{"formula": "dicalcium nitride (Ca2N)", "sg": "R-3m", "xc": "r2SCAN+rVV10", "Ca-projected mean phonon frequency [1/cm]": 200, "N-projected mean phonon frequency [1/cm]": 361}
{"formula": "W2Fe3Co", "sg": "P6_3/mmc", "xc": "DFT-r2SCAN", "magnitude of CQ(Co) [MHz]": 51.9, "Co NQR frequency ν_NQR (highest line) [MHz]": 11.1}
{"formula": "Rb2KPaCl8", "sg": "P2/m", "xc": "r2SCAN+rVV10", "E_f [eV/atom]": -2.18}
{"formula": "Sr2OPo(100)", "sg": "P4/nmm", "case": "9.6 Å thick film", "xc": "DFT-r2SCAN", "surface EA [eV]": 2.01}
{"formula": "In2Al2SbAs3", "sg": "P-4m2", "xc": "DFT-r2SCAN", "lowest Γ-point phonon frequency excluding acoustic modes (imaginary reported as negative) [1/cm]": 39.71}
{"formula": "hexagonal close-packed aluminum", "case": "+1.6% uniaxial strain parallel to [0001]", "xc": "DFT-PBEsol", "mean density of states in a window of roughly ±0.2 eV centred on EF [states/eV per atom]": 0.412, "avg. Fermi velocity vF [10⁵ m/s]": 15.13, "σ (uniaxial, tension positive) [GPa]": 1.054}
{"formula": "BaNiZn2", "sg": "Cmcm", "xc": "DFT-r2SCAN", "remark": "metallic, and in good metals electrons carry most of the heat", "electronic heat conductivity λe at 300 K by the Wiedemann–Franz–Lorenz law [W m⁻¹ K⁻¹]": 25, "K/μ": 2.04, "longitudinal acoustic velocity [km s⁻¹]": 3.63, "shear sound velocity [km s⁻¹]": 1.98, "mean sound speed [km s⁻¹]": 2.21, "θD [K]": 236, "κph,min [W m⁻¹ K⁻¹]": 0.55}
{"formula": "La3Hf2N6", "sg": "I4/mmm", "xc": "DFT-r2SCAN", "small-sphere absorption in water over the 400–700 nm range [μm²/μm³]": 4.5, "small-sphere absorption in water over the 700–1350 nm range [μm²/μm³]": 4.2}
{"formula": "ordered Cd0.875Zn0.125Te", "sg": "F-43m", "case": "self-trapped hole polaron", "xc": "r2SCAN+rVV10", "remark": "no self-trapped carrier was found", "trapping energy E_trap [eV]": 0.00}
{"formula": "La2MnO6", "sg": "C2/c", "xc": "r2SCAN+U", "vibrational free energy at 50 K [meV/atom]": 62, "vibrational free energy at 100 K [meV/atom]": 60, "vibrational free energy at 200 K [meV/atom]": 49, "vibrational free energy at 298 K [meV/atom]": 29, "vibrational free energy at 600 K [meV/atom]": -69, "vibrational free energy at 1000 K [meV/atom]": -253}
{"formula": "HfTa4B6", "sg": "Cmmm", "xc": "DFT-r2SCAN", "calculated Eg [eV]": 0.00}
{"formula": "SrSb2Sc2O7", "sg": "R32", "xc": "DD-r2SCANH", "calculated lowest direct bandgap [eV]": 6.166}
{"formula": "C6H8Br2HgN2", "sg": "P-1", "xc": "r2SCAN+rVV10", "conduction-band effective mass [m_0]": 4.60}
{"formula": "Mg2Pt9Au", "sg": "P4/mmm", "xc": "DFT-r2SCAN", "D(EF) with spin-orbit interaction [per eV per atom]": 0.82}
{"formula": "monoclinic AlNbO4", "sg": "C2/m", "case": "Ti on Nb's site", "xc": "r2SCAN with HSE06 band edges", "no-phonon line energy for electron trapping by the defect in charge state 0 [eV]": 3.74, "E_rel (e⁻ capture at q = 0) [eV]": 1.38, "average phonon energy for electron capture in charge state 0 [meV]": 67, "lower-bound estimate of the Huang–Rhys parameter S for electron trapping in charge state 0": 20.5, "classical electron capture barrier for charge state 0 [eV]": 1.00, "photoluminescence peak energy for radiative recombination of a conduction-band electron with the defect in charge state 0 [eV]": 2.36}
{"formula": "Fe3CoPtNi7", "sg": "Pmmm", "case": "-1% biaxial strain in the (001) plane", "xc": "DFT-PBEsol", "a [Å]": 3.494, "b-axis lattice constant [Å]": 3.537, "cell length c [Å]": 10.66, "ρ [g/cm³]": 10.50, "average nearest-neighbour interatomic distance [Å]": 2.464, "min. Fe–1NN distance [Å]": 2.456}